DFT results

r2SCAN predicts that hexagonal lanthanum iron boride (LaFe4B) [No. 191] has an electric field gradient V_zz at B of -0.42 ×10²¹ V/m², an electric field gradient asymmetry η at the boron nucleus of 0.00, an abs(C_Q) for B of 0.408 MHz and a highest nuclear quadrupole resonance frequency of boron of 0.204 MHz.

r2SCAN+U predicts that Ba3NiSb2O9 [P63/mmc] has a square root of the c-axis mean-square displacement (MSD) of O at 298 K of 0.097 Å and a u_rms,⊥c(O, 298 K) of 0.098 Å.

PBEsol predicts that monoclinic calcium zinc oxide (Ca2ZnO3) [No. 12] has a V/N of 12 Å³ per atom.

r2SCAN gives hexagonal RbNaSeO4 [No. 173] a density of states effective mass for electrons of 0.56 m_e, an effective density of states in the conduction band at 300 K of 1e+19 cm^-3, an E_CB2 − E_CB1 of 1.12 eV, a hole effective mass m_h* of 12 m_e, a density of states effective mass of holes of 22 m_e and an effective density of states at the valence band edge at 300 K of 2.5e+21 cm^-3.

r2SCAN with HSE06 band edges gives interstitial silicon in andalusite (Al2SiO5) a (0/1-) defect level above the top of the valence band of 5.19 eV, a (0/1-) defect level below the bottom of the conduction band of 1.64 eV, a (1-/2-) defect level above the top of the valence band of 5.70 eV, a (1-/2-) defect level below the bottom of the conduction band of 1.12 eV, a (2-/3-) defect level above the top of the valence band of 6.74 eV and a (2-/3-) defect level below the bottom of the conduction band of 0.09 eV.

r2SCAN+rVV10 gives Fm-3m CaO(100) on P63mc GaN(11-20) (remark: this method missed its lab check) an E_v(CaO) - E_v(GaN) of -0.49 eV and an E_c(CaO) - E_c(GaN) of 1.34 eV. Measurements on the interface of GaN with CaO find a valence band offset of 1 eV (GaN's edge is the higher, film, XPS) and a conduction band offset of 2.5 eV (CaO's edge is the higher, film, XPS).

PBEsol predicts that paraelectric BaAl2O4 (strained +5.4% in shear between [1-100] and [0001]) has a lowest Γ-point phonon frequency excluding acoustic modes (imaginary reported as negative) of 51.56 1/cm, an ε_∞ (isotropic average) of 3.069 and a polarization-averaged long-wavelength refractive index of 1.752. Measurements on unstrained BaAl2O4 (P63) find a refractive index of 1.683 (at 589 nm).

PBEsol predicts that substitutional chromium on the yttrium site in cubic yttrium boride (YB6) [No. 221] (substituted fraction x = 1/4) has a density of states within about 0.4 eV of the Fermi energy of 0.151 states/eV per atom, a spin polarization around the Fermi energy of -1.23 %, a total spin magnetic moment of the cell of 2.85 μB and a highest spin moment of any atom of 2.929 μB.

r2SCAN+U predicts that rhombohedral Ni3VSb2(PO4)6 [No. 146] has a m_n* parallel to the (001) plane of 3.5 m_e and a m_e* along c of 18 m_e.

optB86b-vdW+SOC predicts that tetragonal Ti-Au-Ag compound TiAuAg [No. 107] has a magnetic moment of 0.1 Bohr magnetons per atom.

r2SCAN gives orthorhombic Hf-Ga-Al compound Hf2Ga3Al [No. 65] a magnetic moment of 0.0 Bohr magnetons per atom.

rigid-ion Morse (force field) predicts that tetragonal magnesium nickel oxide (MgNiO2) [No. 141] (+2% equibiaxial strain in (001)) (remark: not the ground state; without LO-TO splitting) has a highest optical phonon frequency at Γ of 662 1/cm.

r2SCAN+rVV10 predicts that Ge30Te40Se30 glass (remark: a learned potential made the glass) has a mass density ρ_m of 4.88 g/cm3.

r2SCAN gives orthorhombic calcium ruthenium oxide (CaRu2O5) [No. 71] (remark: the magnetic order is undecided) a magnetic moment of 0.0 Bohr magnetons per atom.

r2SCAN predicts that rhombohedral gallium chromium vanadium selenide (GaCrV3Se8) [No. 160] has a shear modulus μ of 34.7 GPa, a Young's modulus of 87.4 GPa, a transverse contraction ratio of 0.26, a crystallographic density D_x of 5.43 g/cm3, a hydrostatic bulk modulus of 60.6 GPa and a universal elastic anisotropy (A_U) of 0.32.

HSE06 predicts that TiNbMoCu5 [P4/mmm] has a density of states within about 0.2 eV of the Fermi energy of 0.563 states/eV per atom.